Computed values

With r²SCAN+rVV10 with HSE06 band edges, we obtain for a selenium antisite on the bismuth site in orthorhombic Bi4Se3S3 [Pmc21, No. 26] (2b site (0.5, 0.21, 0.65)) a zero-phonon energy for hole capture at a centre of charge -1 of 0.93 eV and a classical activation barrier to radiationless hole capture at a centre of charge -1 of 0.02 eV.
With r²SCAN+rVV10, we obtain for RbK2SnSb3 [Cm] a mean Rb Bader volume of 31.0 Å3, a mean K Bader volume of 24.9 Å3, a mean Sn Bader volume of 38.6 Å3 and a mean Sb Bader volume of 49.7 Å3.